{"compound": "monoclinic intermetallic Li4Ba3Sn8", "space_group": "C2/m, #12", "method": "r2SCAN", "density of states at the Fermi level [per eV per atom]": 0.14}
{"compound": "hexagonal intermetallic SmAuSn", "space_group": "P6_3mc, #186", "method": "r2SCAN", "density of states at the Fermi level [per eV per atom]": 0.14}
{"compound": "WMo11", "space_group": "Immm", "method": "r2SCAN", "density of states at the Fermi level [per eV per atom]": 0.53}
{"compound": "YPtZn2Al", "space_group": "Imm2", "method": "r2SCAN", "density of states at the Fermi level [per eV per atom]": 0.48}
{"compound": "hexagonal LuAgSi (lutetium silver silicide)", "space_group": "P-62m, #189", "method": "r2SCAN", "density of states at the Fermi level [per eV per atom]": 0.13}
{"compound": "monoclinic CrSeS", "space_group": "P2_1/m, #11", "method": "r²SCAN+rVV10", "density of states at the Fermi level [per eV per atom]": 0.50}
{"compound": "tetragonal SrNiPdP2 (strontium nickel palladium phosphide)", "space_group": "I-4m2, #119", "method": "r2SCAN", "density of states at the Fermi level [per eV per atom]": 0.42}
{"compound": "cubic La4AsSe3", "space_group": "Pm-3m, #221", "method": "r²SCAN+rVV10", "density of states at the Fermi level [per eV per atom]": 0.49}
{"compound": "orthorhombic intermetallic Nb3W3Mo2", "space_group": "Immm, #71", "method": "r2SCAN", "density of states at the Fermi level [per eV per atom]": 0.46}
{"compound": "Mg3ZrIn4", "space_group": "I4/mmm", "method": "r2SCAN", "density of states at the Fermi level [per eV per atom]": 0.42}
{"compound": "cubic intermetallic Ba2Sr6RhAu", "space_group": "Fm-3m, #225", "method": "r2SCAN", "density of states at the Fermi level [per eV per atom]": 0.57}
{"compound": "orthorhombic BaAuGe2 (barium gold germanide)", "space_group": "Cmcm, #63", "method": "r2SCAN", "density of states at the Fermi level [per eV per atom]": 0.26}
{"compound": "tetragonal intermetallic FeRh4Cu", "space_group": "P4/mmm, #123", "method": "r2SCAN", "density of states at the Fermi level [per eV per atom]": 1.31}
{"compound": "Rh2GeP", "space_group": "P21/c", "method": "r2SCAN", "density of states at the Fermi level [per eV per atom]": 0.15}
{"compound": "YB2C2", "space_group": "P4/mbm", "method": "r2SCAN", "density of states at the Fermi level [per eV per atom]": 0.18}
{"compound": "MgCr4O8", "space_group": "R-3m", "method": "r²SCAN+U", "density of states at the Fermi level [per eV per atom]": 0.14}
{"compound": "tetragonal intermetallic SrMgZnGa2", "space_group": "I-4m2, #119", "method": "r2SCAN", "density of states at the Fermi level [per eV per atom]": 0.36}
{"compound": "Zr3Ga4", "space_group": "Cmcm", "method": "r2SCAN", "density of states at the Fermi level [per eV per atom]": 0.49}
{"compound": "hexagonal intermetallic MgGa4Al", "space_group": "P6/mmm, #191", "method": "r2SCAN", "density of states at the Fermi level [per eV per atom]": 0.33}
{"compound": "hexagonal intermetallic La3RhIr2Sn3", "space_group": "P-62m, #189", "method": "r2SCAN", "density of states at the Fermi level [per eV per atom]": 0.76}
{"compound": "monoclinic intermetallic Mg2Au3Al2", "space_group": "C2/m, #12", "method": "r2SCAN", "density of states at the Fermi level [per eV per atom]": 0.32}
{"compound": "Ti2Ni-type RhHf2", "method": "r2SCAN", "density of states at the Fermi level [per eV per atom]": 0.81}
{"compound": "hexagonal NaPd6Si4 (sodium palladium silicide)", "space_group": "P-6m2, #187", "method": "r2SCAN", "density of states at the Fermi level [per eV per atom]": 0.27}
{"compound": "W2Ni3Si", "space_group": "Amm2", "method": "r2SCAN", "density of states at the Fermi level [per eV per atom]": 0.66}
{"compound": "PrAgAs2", "space_group": "Pnma", "method": "r2SCAN", "density of states at the Fermi level [per eV per atom]": 0.12}
{"compound": "Ti4CuZn3", "space_group": "P4/mmm", "method": "r2SCAN", "density of states at the Fermi level [per eV per atom]": 0.55}
{"compound": "tetragonal intermetallic Nb2Ni2Rh", "space_group": "P4/mbm, #127", "method": "r2SCAN", "density of states at the Fermi level [per eV per atom]": 0.41}
{"compound": "cubic CaIr4As12 (calcium iridium arsenide)", "space_group": "Im-3, #204", "method": "r2SCAN", "density of states at the Fermi level [per eV per atom]": 0.29}
{"compound": "trigonal intermetallic Rh2Ir2Pt", "space_group": "P-3m1, #164", "method": "r2SCAN", "density of states at the Fermi level [per eV per atom]": 1.50}
{"compound": "orthorhombic intermetallic Sr2Pd5Zn4", "space_group": "Fmmm, #69", "method": "r2SCAN", "density of states at the Fermi level [per eV per atom]": 0.35}
{"compound": "hexagonal intermetallic Er8CoGa3", "space_group": "P6_3mc, #186", "method": "r2SCAN", "density of states at the Fermi level [per eV per atom]": 0.049}
{"compound": "Pd3Pt4Al2", "space_group": "C2/m", "method": "r2SCAN", "density of states at the Fermi level [per eV per atom]": 0.55}